First-principles data

| formula | theory | remark | Cahill-Pohl minimum thermal conductivity at 300 K [W/(m K)] | Cahill-Pohl minimum thermal conductivity at high temperature [W/(m K)] | longitudinal speed of sound [km/s] | transverse speed of sound [km/s] |
|---|---|---|---|---|---|---|
| 70SnO₂·16SiO₂·14ZnO glass | r²SCAN+rVV10 | a learned potential made the glass | 0.97 | 1.1 | 5.27 | 2.73 |
| As₂₃Te₄₁Se₃₆ glass | r²SCAN+rVV10 | a learned potential made the glass; its conductivities tend to be high | 0.24 | 0.24 | 2.14 | 1.14 |